DFT results

- BeThB5 (P4mm, tetragonal): r²SCAN crystal density 6.65 g/cm³, energy relative to competing phases 128 meV/atom, cohesive energy per atom 6.23 eV per atom, DOS at E_F 0.13 per eV per atom
- TaRuRb2O6 (Fm-3m, cubic): r²SCAN crystal density 7.21 g/cm³, cohesive energy per atom 5.33 eV per atom
- AlRbBr4 (Pnma, orthorhombic): r²SCAN crystal density 3.27 g/cm³, energy relative to competing phases -110 meV/atom, cohesive energy per atom 3.22 eV per atom
- NbMo2O6 (P42/mnm): r²SCAN crystal density 6.10 g/cm³, energy relative to competing phases 58 meV/atom, cohesive energy per atom 6.16 eV per atom, DOS at E_F 0.34 per eV per atom
- AgNaC2 (P4/mmm, tetragonal): r²SCAN crystal density 3.47 g/cm³, energy relative to competing phases 396 meV/atom
- LuCu2ScO4 (P-3m1): r²SCAN crystal density 6.27 g/cm³, energy relative to competing phases 40 meV/atom, cohesive energy per atom 6.00 eV per atom
- Na2H2O (Pmn2_1, orthorhombic): GGA-PBE crystal density 1.46 g/cm³, cohesive energy per atom 2.81 eV per atom
- GaClF2 (C2/m, monoclinic): r2SCAN+rVV10 crystal density 3.72 g/cm³, energy relative to competing phases 50 meV/atom, cohesive energy per atom 3.86 eV per atom
- anatase TiO2 (I4_1/amd, tetragonal): r²SCAN crystal density 3.88 g/cm³, energy relative to competing phases -151 meV/atom, cohesive energy per atom 6.78 eV per atom; vs experiment: density 3830 kg/m³ (anatase), cohesive energy 6.5625 eV per atom (anatase, 0 K)
- PbLu2CaPo2 (P-3m1, trigonal): GGA-PBEsol crystal density 9.23 g/cm³, DOS at E_F 0.15 per eV per atom
- GaIr2Eu2C (Immm, orthorhombic): r²SCAN crystal density 10.32 g/cm³, energy relative to competing phases -69 meV/atom, cohesive energy per atom 5.48 eV per atom, DOS at E_F 0.88 per eV per atom
- CuRb2F4 (Cmce, orthorhombic): GGA-PBE crystal density 4.01 g/cm³, energy relative to competing phases -23 meV/atom, cohesive energy per atom 3.65 eV per atom
- chalcopyrite NaPN2: r²SCAN crystal density 3.17 g/cm³, energy relative to competing phases -211 meV/atom, cohesive energy per atom 4.31 eV per atom
- IrF4 (Fdd2, orthorhombic): r²SCAN crystal density 6.95 g/cm³, energy relative to competing phases 0 meV/atom, cohesive energy per atom 3.71 eV per atom
- (PH4)(HF2) (P-421m): r²SCAN crystal density 1.65 g/cm³, energy relative to competing phases 35 meV/atom, cohesive energy per atom 2.95 eV per atom
- TiMgS3 (R-3, rhombohedral): GGA-PBEsol crystal density 2.991 g/cm³, mean nearest-neighbour distance 2.403 Å, a-axis lattice constant 6.160 Å, cell parameter along the c axis 17.07 Å, average S-site bond length (4 nearest neighbors) 2.488 Å
- Sc2Ag2C (P-3m1): r²SCAN crystal density 6.03 g/cm³, energy relative to competing phases 60 meV/atom, cohesive energy per atom 4.64 eV per atom, DOS at E_F 0.34 per eV per atom
- AgZrSe2 (P-3m1): r2SCAN+rVV10 crystal density 6.93 g/cm³, energy relative to competing phases 173 meV/atom, cohesive energy per atom 4.63 eV per atom, DOS at E_F 0.42 per eV per atom
- CoCu3In2 (P63/mmc): r²SCAN crystal density 8.99 g/cm³, energy relative to competing phases 129 meV/atom, cohesive energy per atom 3.44 eV per atom, DOS at E_F 0.29 per eV per atom
- HfMg2O4 (Fd-3m, cubic): r2SCAN+U crystal density 6.07 g/cm³, energy relative to competing phases 78 meV/atom
- La3H7 (P-3m1, trigonal): r2SCAN+rVV10 crystal density 5.30 g/cm³, energy relative to competing phases 6 meV/atom, cohesive energy per atom 3.64 eV per atom, DOS at E_F 0.22 per eV per atom
- ScTmF6 (P-6, hexagonal): r²SCAN crystal density 5.81 g/cm³, energy relative to competing phases 52 meV/atom
- CoBiSr2O6 (P-1, triclinic): r2SCAN+U crystal density 6.79 g/cm³, energy relative to competing phases 27 meV/atom
- ZnSn2Cl6 (R3): rev-vdW-DF2 crystal density 3.61 g/cm³
- MoWN2 (P-6m2, hexagonal): GGA-PBEsol crystal density 12.78 g/cm³, mean nearest-neighbour distance 2.161 Å, a-axis lattice constant 2.846 Å, cell parameter along the c axis 5.701 Å, average W-site bond length (6 nearest neighbors) 2.146 Å
- Ca2PbS3 (P-3m1): r²SCAN crystal density 4.36 g/cm³, energy relative to competing phases 16 meV/atom, cohesive energy per atom 4.49 eV per atom
- HoAl3B4O12 (R32, rhombohedral): GGA-PBE crystal density 4.33 g/cm³, energy relative to competing phases 2 meV/atom
- TaKS3 (Cmc2_1, orthorhombic): r²SCAN crystal density 4.11 g/cm³, cohesive energy per atom 4.83 eV per atom
- CoBa2F6 (I4/mmm, tetragonal): r2SCAN+U crystal density 5.46 g/cm³, energy relative to competing phases 6 meV/atom
- PCl9Te (P4/n, tetragonal): r2SCAN+D4 crystal density 2.47 g/cm³, energy relative to competing phases 17 meV/atom
- Th3La (Pm-3m, cubic): r²SCAN crystal density 10.62 g/cm³, energy relative to competing phases 43 meV/atom, cohesive energy per atom 5.40 eV per atom, DOS at E_F 1.18 per eV per atom
- skutterudite Os4ThAs12: r²SCAN crystal density 10.02 g/cm³, energy relative to competing phases -28 meV/atom, cohesive energy per atom 4.73 eV per atom